Computed values

NiTiF6 (R-3, no. 148)
functional: hybrid DFT (HSE06)
calculated band gap: 5.1 eV

ThMnB4(010) surface (Pbam, no. 55)
functional: DFT (r2SCAN)
surface energy γ: 2.4 J/m2

Cmcm CrB(021)/Pbam Ca2SnO4(010), fit 4
functional: r²SCAN+rVV10
minimum atom–atom distance between film and substrate: 1.84 angstrom
dipole potential step across the interface: 0.248 eV

CdGaSbSe (R3m), Si on Ga's site, in the growth that favours it most
functional: r²SCAN+rVV10 with HSE06 band edges
defect formation energy of the +1 charge state for EF at the valence band edge: 0.10 eV
defect formation energy of the 0 charge state for EF at the valence band edge: 1.06 eV

alpha′-digallium trisulfide (Cc, no. 9), uniaxial [010] strain of -1.5%, laterally clamped
functional: DFT (r2SCAN)
E_strain: 1.038 meV per atom
uniaxial normal stress (compression negative): -1.025 GPa

SrWO4 (strontium tungsten oxide) (P2/c, no. 13)
functional: DD-r²SCANH
calculated minimum direct energy gap: 6.181 eV

CeScSi3 (Cmcm, no. 63)
functional: DFT (r2SCAN)
Vzz(Sc): -1.01 ×10²¹ V/m²
asymmetry parameter of the electric field gradient at Sc: 0.24
absolute value of eQV_zz/h at the scandium nucleus: 5.36 MHz
highest ν_NQR(Sc): 1.14 MHz

KCu2(SeO4)2(OH)2 (C2/m, no. 12)
functional: DFT (r2SCAN)
mean atomic volume: 15 Å³/atom

YTcN2 (Pnma, no. 62)
functional: DFT (r2SCAN)
mean atomic volume: 12 Å³/atom

YGaV2O8 (I-4, no. 82)
functional: hybrid DFT (HSE06)
calculated minimum direct energy gap: 3.384 eV

CdLaPt2Al2 (P-3m1, no. 164)
functional: DFT (PBEsol)
bulk modulus: 110 GPa

Na2AgSbCl6 (R3, no. 146)
functional: r²SCAN+rVV10
mean atomic volume: 25 Å³/atom

I4/mmm KrF2(101)/R-3m KNdS2(10-14)
functional: r²SCAN+rVV10
ideal work of separation: 3.20 J/m2
minimum atom–atom distance between film and substrate: 2.14 angstrom
dipole potential step across the interface: 2.63 eV

Fm-3m SrS(100) on P42/mnm GeO2(100)
functional: r²SCAN+rVV10
ideal work of separation: 0.755 J/m2
minimum atom–atom distance between film and substrate: 2.39 angstrom
dipole potential step across the interface: -2.98 eV

VNi15Sb4 (P4/mmm, no. 123)
functional: DFT (r2SCAN)
total DOS at the Fermi energy calculated with SOC: 0.83 per eV per atom

ScRhCuSi2 (I-4m2, no. 119)
functional: hybrid DFT (HSE06)
DOS within ~0.2 eV of EF: 0.494 states/eV per atom

rocksalt burnt lime (Fm-3m, no. 225), sheared by +4.5% between the [110] and [001] axes
functional: DFT (PBEsol)
lowest optical-branch frequency at the BZ center (negative for an imaginary mode): 270.2 cm-1

NbAlW10 (P-1, no. 2)
functional: PET-MAD-S 1.6 (machine-learned potential)
lowest optical-branch frequency at the BZ center (negative for an imaginary mode): 123.0 cm-1

SrCaSn (Pnma, no. 62), Ca(i)
functional: r²SCAN with HSE06 band edges
remark: further charges may be stable
transition level ε(2+/+) measured from the VBM: 0.64 eV
transition level ε(2+/+) measured down from the CBM: 0.03 eV
transition level ε(+/0) measured from the VBM: 0.66 eV
transition level ε(+/0) measured down from the CBM: 0.01 eV

CuRh3Al4 (Pmmm, no. 47)
functional: DFT (PBEsol)
lowest optical-branch frequency at the BZ center (negative for an imaginary mode): 62.07 cm-1
dimensionless electron–phonon coupling λel-ph: 0.338
electronic mean free path ℓ at 300 K: 15.13 nm

GaCrO3 (C2/c, no. 15)
functional: r²SCAN+U
Neel temperature: 26 K
mean-field ordering temperature: 63 K
asymptotic Curie temperature: -6.9 K
spin-wave bandwidth: 14 meV
highest magnon speed: 2.0 km s⁻¹
slowest magnon speed: 0.51 km s⁻¹

Sc3Co (P2_12_12_1, no. 19)
functional: DFT (r2SCAN)
resistivity × MFP, worst axis: 56.2 ×10⁻¹⁶ Ω m²

Sc4Ir7Si6 (Im-3m, no. 229)
functional: DFT (r2SCAN)
bulk modulus: 204 GPa

Ta2W (P4/nmm)
functional: PET-OMat-S (machine-learned potential)
lowest optical-branch frequency at the BZ center (negative for an imaginary mode): 67.85 cm-1